4H-aluminium nitride [No. 186], C incorporated on the N sublattice, 2a position (0, 0, 0.31), optimal growth conditions for forming this defect by r²SCAN with HSE06 band edges → formation energy with Fermi level at valence band top (charge 0) 2.21 eV, formation energy with Fermi level at valence band top (charge -1) 4.17 eV
orthorhombic ScTl2Cl5 [No. 63] by r²SCAN+rVV10 → mean Bader charge (Tl) 0.76 e, mean Bader charge (Sc) 2.02 e, mean Bader charge (Cl) -0.71 e
triclinic C10H22PPt [No. 2] by r²SCAN+rVV10 shifted to the HSE06 gap → refractive index at 589 nm (at 35° from a) 1.74, refractive index at 589 nm (at 54° from b) 1.89, refractive index at 589 nm (nearly perpendicular to the ab plane) 1.89
Zr6Co2Ag [Immm] by r2SCAN meta-GGA → resistivity times mean free path along worst axis 32.2 ×10⁻¹⁶ Ω m²
trigonal Zn7CaO8 [No. 156], under biaxial strain of +1.5% in the (10-10) plane by GGA-PBEsol → lowest optical phonon at the zone centre (negative if imaginary) 82.67 cm⁻¹
monoclinic Ir2RuCo2 [No. 12] by r²SCAN + spin-orbit coupling → magnetic anisotropy constant 5.31 MJ/m³, magnetic anisotropy energy 1.1 meV per magnetic atom
RbAgMoO4 [P21/m] by r2SCAN meta-GGA → electron mass (along b) 1.5 m_e, electron mass (at 4° from c) 2.3 m_e, electron mass (at 4° from the normal to the bc plane) 14 m_e
monoclinic NH4NaPO3F·H2O [No. 7] by r²SCAN and r²SCAN+rVV10 (remark: signs depend on the cell's orientation) → electrons' part of the Pockels coefficient (r42) -0.25 pm/V, electrons' part of the Pockels coefficient (r33) 0.31 pm/V, electrons' part of the Pockels coefficient (r23) -0.26 pm/V, electrons' part of the Pockels coefficient (r11) -0.55 pm/V, electrons' part of the Pockels coefficient (r31) -0.05 pm/V, electrons' part of the Pockels coefficient (r21) 0.02 pm/V
cubic GeF4 (tetrafluorogermane) [No. 217] by r²SCAN+rVV10 → mean electron effective mass 0.72 m_e
In2BiS [R-3m] by r2SCAN meta-GGA (remark: doubtful: it relaxed to a cell whose proportions differ from the given one's by over 8%) → density of states within about 0.2 eV of the Fermi level 0.428 states/eV per atom, mean Fermi velocity 8.053 10⁵ m/s, shear modulus (Hill average) 15.07 GPa, Young's modulus (Hill average) 41.35 GPa, elastic constant C11 70.38 GPa, elastic constant C12 47.22 GPa
monoclinic GaZnAgS3 [No. 8] by r2SCAN meta-GGA → elastic constant (C46) -8.3 GPa
monoclinic Ga2AlAg3O6 [No. 12], +2% strain applied along the [001] axis by r2SCAN meta-GGA (remark: without LO-TO splitting) → highest zone-center phonon frequency 672 cm-1
MgIn2GeN4 [I-42m] by r2SCAN meta-GGA → mean electron effective mass 0.15 m_e
monoclinic ordered Ba0.4Ca0.6O [No. 12] by r²SCAN+rVV10 → density 4.86 g/cm³, energy above competing phases 31 meV/atom, cohesive energy 5.60 eV/atom
cubic Ta7Ge [No. 200] by HSE06 hybrid DFT → volume 17.8 Å³/atom
monoclinic ordered Sn0.125Ge0.875 [No. 12], Bi incorporated on the Sn sublattice, 1 of 4 replaced by HSE06 hybrid DFT → density of states within about 0.4 eV of the Fermi level 0.139 states/eV per atom
BaCu(PO4)Cl [P212121] by HSE06 hybrid DFT → sizes of the largest moments within atomic spheres (Cu) 0.76 μB
monoclinic RbCs2Ge2Br7 [No. 12], Br-site vacancy, Wyckoff position 2b at (0, 0.5, 0) by r²SCAN+rVV10 with HSE06 band edges (remark: further charges may be stable) → zero phonon line (hole capture at charge 0) 1.04 eV, relaxation energy (hole capture at charge 0) 1.26 eV
YIn(AsO4)2 [I-4m2] by r2SCAN meta-GGA → largest Pockels coefficient 0.34 pm/V, largest n3r 2.24 pm/V, largest n3r over the permittivity along the field 0.23 pm/V
rhombohedral AuNi2PtSc4 [No. 166], (11-20) surface plane, slab thickness = 4.6 Å by HSE06 hybrid DFT → work function 3.31 eV
tetragonal Be2MoNb4Si [No. 140] by r2SCAN meta-GGA → calculated band gap 0.00 eV
monoclinic Cd5B3O9Cl [No. 8] by r2SCAN meta-GGA (remark: has imaginary modes) → most imaginary phonon frequency -40 cm-1, highest phonon frequency 1345 cm-1, highest longitudinal phonon frequency at gamma 1339 cm-1
monoclinic NiNTe [No. 14] by r²SCAN+rVV10 → formation energy -0.05 eV/atom
PdPtTeO6 [P-31c] by r2SCAN meta-GGA → bulk over shear modulus 2.14, longitudinal sound speed 5.41 km/s, transverse sound speed 2.90 km/s, mean sound speed 3.24 km/s, Debye temperature 422 K, minimum lattice thermal conductivity 1.2 W/(m K)
tetragonal AuKSe2 [No. 127] by r²SCAN+rVV10 → shear modulus 14.1 GPa, Young's modulus 36.4 GPa, Poisson ratio 0.29, density 6.09 g/cm³, hydrostatic bulk modulus 25.8 GPa, universal anisotropy index 1.4
Fe5Pt4 [I4/mmm] by r2SCAN meta-GGA → largest atomic moment 3.20 μB, magnetisation 1.59 T, size of the spin polarisation at Fermi level 55 %, lead of parallel spins over the best other order 96 meV per magnetic atom
triclinic Sr2B5O9(OH)·H2O [No. 1], O-site vacancy, 1a position (0.44, 0.85, 0.92), optimal growth conditions for forming this defect by r²SCAN with HSE06 band edges (remark: further charges may be stable) → formation energy with Fermi level in mid gap 4.16 eV
rhombohedral ZnNi4Ti3 [No. 166] by r2SCAN meta-GGA → density 7.14 g/cm³, energy above competing phases 30 meV/atom, cohesive energy 4.65 eV/atom, states at Fermi level 0.78 per eV per atom
BaLa2Te3 [P-3m1] by r2SCAN meta-GGA → resistivity rise at 300 K 0.34 % per K, resistivity at 77 K 12 μΩ cm, resistivity of 8nm wire along best of three axes at 300 K 75 μΩ cm, current weighted mean free path at 300 K 6.4 nm, Drude lifetime at 300 K 12 fs, electronic thermal conductivity by Wiedemann Franz at 300 K 13 W/(m K)
tetragonal Rh2PuSi2 [No. 139], +3% biaxial strain in (100), no Poisson relaxation by GGA-PBEsol (remark: not the ground state; doubtful) → energy relative to the unstrained cell 30.13 meV/atom
rhombohedral CuNi2Co [No. 160] by r2SCAN meta-GGA → volume 10.8 Å³/atom
orthorhombic Y2CaO4 [No. 63] by r²SCAN+D3(BJ) → lowest optical phonon at the zone centre (negative if imaginary) 33.79 cm⁻¹, mean electronic relative permittivity 3.853, long-wavelength refractive index (mean over directions) 1.963